{"formula": "CsGeBiI6", "sg": "No. 149", "xc": "PET-OMAD-S (machine-learned potential)", "volume of the conventional unit cell (Z = 1) [Å³]": 441.1}
{"formula": "TaSiC2", "sg": "No. 187", "xc": "r2SCAN+SOC", "volume of the conventional unit cell (4 atoms) [Å³]": 47.13}
{"formula": "L12 VRh3", "xc": "DFT (LDA)", "volume of the conventional unit cell (4 atoms) [Å³]": 52.02, "volume per atom [Å³]": 13.01}
{"formula": "Zn2Ag3In3", "sg": "No. 187", "xc": "BLYP", "remark": "doubtful: it relaxed to a cell whose proportions differ from the given one's by over 8%", "volume of the conventional unit cell [Å³]": 183.7, "number of atoms in the cell": 8, "volume per atom [Å³]": 22.96}
{"formula": "La2AgCu", "sg": "No. 123", "xc": "PET-OMAD-S (machine-learned potential)", "volume of the conventional unit cell (Z = 1) [Å³]": 98.57, "volume per atom [Å³]": 24.64}
{"formula": "orthorhombic nickel germanide", "sg": "No. 62", "xc": "r2SCAN+rVV10", "volume of the conventional unit cell (Z = 4) [Å³]": 105.2}
{"formula": "SnTaS2", "sg": "P63/mmc", "xc": "r2SCAN+rVV10", "volume of the conventional unit cell (Z = 2) [Å³]": 165.8, "volume per atom [Å³]": 20.72}
{"formula": "Ga5BP6", "sg": "P3m1", "xc": "DFT-PBEsol", "volume of the conventional unit cell [Å³]": 223.8, "number of atoms in the cell": 12}
{"formula": "CsCl-type PdLi", "xc": "DFT-PBEsol", "volume of the conventional unit cell (Z = 1) [Å³]": 25.81}
{"formula": "Y3Sb2Te", "sg": "No. 164", "xc": "HSE12", "volume of the conventional unit cell [Å³]": 176.6, "number of atoms in the cell": 6}
{"formula": "MoCrO6", "sg": "Pm", "xc": "PET-OMAD-S+D3(BJ) (machine-learned potential)", "volume of the conventional unit cell (8 atoms) [Å³]": 113.2, "volume per atom [Å³]": 14.15}
{"formula": "Ti2HfC", "sg": "P63/mmc", "xc": "DFT-PBEsol", "volume of the conventional unit cell [Å³]": 119.2, "number of formula units Z": 2}
{"formula": "sigma-Ta2Al", "xc": "revPBE+D3", "volume of the conventional unit cell [Å³]": 494.4, "number of atoms in the cell": 30, "volume per atom [Å³]": 16.48}
{"formula": "TiTaRuAl", "sg": "No. 99", "xc": "DFT-r2SCAN", "volume of the conventional unit cell (Z = 1) [Å³]": 63.48, "volume per atom [Å³]": 15.87}
{"formula": "Co2Cu3", "sg": "No. 166", "xc": "HSE12s", "volume of the conventional unit cell (hexagonal axes) [Å³]": 184.6, "number of formula units Z": 3, "volume per atom [Å³]": 12.31}
{"formula": "Nb3Mo2", "sg": "I4/mmm", "xc": "DFT-r2SCAN", "volume of the conventional unit cell (Z = 2) [Å³]": 169.3, "volume per atom [Å³]": 16.93}
{"formula": "RbO", "sg": "P63/mmc", "xc": "DFT-PBEsol", "volume of the conventional unit cell [Å³]": 164.1, "number of atoms in the cell": 8}
{"formula": "TiRh5Ga4", "sg": "No. 123", "xc": "DFT-r2SCAN", "volume of the conventional unit cell (Z = 1) [Å³]": 137.8}
{"formula": "Y3In2N5", "sg": "No. 71", "xc": "DFT-PBEsol", "volume of the conventional unit cell (20 atoms) [Å³]": 273.8}
{"formula": "TiAs2-type hafnium diantimonide", "xc": "DFT-r2SCAN", "volume of the conventional unit cell (Z = 8) [Å³]": 583.2}
{"formula": "La2SnO", "sg": "No. 129", "xc": "DFT-r2SCAN", "volume of the conventional unit cell [Å³]": 213.3, "number of atoms in the cell": 8}
{"formula": "Hf2CuRh", "sg": "No. 123", "xc": "DFT-PBEsol", "volume of the conventional unit cell (4 atoms) [Å³]": 66.49}
{"formula": "V9Te8", "sg": "No. 156", "xc": "DFT-r2SCAN", "volume of the conventional unit cell (17 atoms) [Å³]": 377.9}
{"formula": "α-silicon nitride", "xc": "SevenNet-0 (machine-learned potential)", "volume of the conventional unit cell [Å³]": 298.8, "number of atoms in the cell": 28}
{"formula": "Sn2CSi", "sg": "No. 156", "xc": "PET-OMAD-S (machine-learned potential)", "volume of the conventional unit cell (Z = 2) [Å³]": 154.3, "volume per atom [Å³]": 19.28}
{"formula": "Ca3AgAl3Sn2", "sg": "P-62m", "xc": "DFT-r2SCAN", "volume of the conventional unit cell (9 atoms) [Å³]": 210.5}
{"formula": "tantalum (Ta)", "sg": "No. 229", "xc": "LAK", "volume of the conventional unit cell [Å³]": 37.80, "number of atoms in the cell": 2}
{"formula": "Al3InP3As", "sg": "Amm2", "xc": "GFN1-xTB (tight binding)", "volume of the conventional unit cell (16 atoms) [Å³]": 361.7}
{"formula": "CdSiN2", "sg": "No. 160", "xc": "DFT-r2SCAN", "volume of the conventional unit cell (hexagonal axes) [Å³]": 146.5, "number of atoms in the cell": 12, "volume per atom [Å³]": 12.21}
{"formula": "V6GeP", "sg": "No. 200", "xc": "DFT-r2SCAN", "volume of the conventional unit cell (Z = 1) [Å³]": 101.8}
{"formula": "RhCo7", "sg": "No. 225", "xc": "DFT (LDA)", "volume of the conventional unit cell [Å³]": 334.4, "number of formula units Z": 4}
{"formula": "Zn(NH3)2I2", "sg": "No. 42", "xc": "HSE06+D3", "volume of the conventional unit cell (44 atoms) [Å³]": 679.4}